DFT results

Sr3Nb2O8 (#166) / DFT-PBE / unit cell volume (hexagonal axes): 630.2 Å³ / number of formula units Z: 3
Pd5NiGeSi2 (#38) / DFT-r2SCAN / cell volume V (Z = 2): 252.1 Å³
Ir5Au (#65) / DFT-r2SCAN / conventional cell volume: 177.7 Å³ / number of formula units Z: 2 / volume per atom: 14.81 Å³
PtTe (#166) / HSEsol / unit cell volume (hexagonal axes): 266.3 Å³ / number of atoms in the cell: 12 / volume per atom: 22.19 Å³
Li3LaPSb (#156) / SevenNet-0 (machine-learned potential) / unit cell volume: 123.9 Å³ / number of atoms in the cell: 6
Ba2V2Te2O11 (#11) / r2SCAN+rVV10 / unit cell volume (34 atoms): 541.3 Å³
Tl3AsSe3 (R3m) / r2SCAN+rVV10 / unit cell volume (hexagonal axes, 21 atoms): 604.0 Å³
Cs2Ga2Sb2O7 (#164) / DFT-r2SCAN / cell volume V (13 atoms): 266.4 Å³